{"compound": "Ru₄Sc₄SrTi", "space_group": "P4/nmm", "method": "r2SCAN meta-GGA", "cell volume [Å³]": 439.4, "number of atoms in the cell": 20}